r²SCAN gives Pt2BaGeSb (P21/m, No. 11) (remark: metallic, and in good metals electrons carry most of the heat) a bulk over shear modulus of 3.91, a longitudinal sound speed of 3.39 km/s, a transverse sound speed of 1.48 km/s, a mean sound speed of 1.67 km/s, a Debye temperature of 176 K and a minimum lattice thermal conductivity of 0.44 W/(m K).
r²SCAN predicts that Rh2Mg2Ge (P4/mbm, No. 127) (remark: metallic, and in good metals electrons carry most of the heat) has a bulk over shear modulus of 2.60, a longitudinal sound speed of 5.27 km/s, a transverse sound speed of 2.66 km/s, a mean sound speed of 2.98 km/s, a Debye temperature of 349 K and a minimum lattice thermal conductivity of 0.91 W/(m K).
r²SCAN predicts that Ca2TiO9P2 (Cc, No. 9) has a bulk over shear modulus of 2.55, a longitudinal sound speed of 6.87 km/s, a transverse sound speed of 3.48 km/s, a mean sound speed of 3.91 km/s, a Debye temperature of 517 K and a minimum lattice thermal conductivity of 1.5 W/(m K).
r²SCAN gives TbNi4Cd (F-43m) (remark: metallic, and in good metals electrons carry most of the heat) a bulk over shear modulus of 2.17, a longitudinal sound speed of 4.87 km/s, a transverse sound speed of 2.60 km/s, a mean sound speed of 2.91 km/s, a Debye temperature of 358 K and a minimum lattice thermal conductivity of 0.96 W/(m K).
r²SCAN predicts that Ni6Y2SiB (R-3m, No. 166) (remark: metallic, and in good metals electrons carry most of the heat) has a bulk over shear modulus of 3.00, a longitudinal sound speed of 5.64 km/s, a transverse sound speed of 2.71 km/s, a mean sound speed of 3.05 km/s, a Debye temperature of 378 K and a minimum lattice thermal conductivity of 1.1 W/(m K).
r²SCAN predicts that Zr5O2N5 (Cm, No. 8) (remark: metallic, and in good metals electrons carry most of the heat) has a bulk over shear modulus of 1.91, a longitudinal sound speed of 7.89 km/s, a transverse sound speed of 4.38 km/s, a mean sound speed of 4.88 km/s, a Debye temperature of 635 K and a minimum lattice thermal conductivity of 1.8 W/(m K).
r2SCAN+U gives CrSc3O6 (R-3, No. 148) a bulk over shear modulus of 2.20, a longitudinal sound speed of 8.62 km/s, a transverse sound speed of 4.59 km/s, a mean sound speed of 5.13 km/s, a Debye temperature of 679 K and a minimum lattice thermal conductivity of 2.0 W/(m K).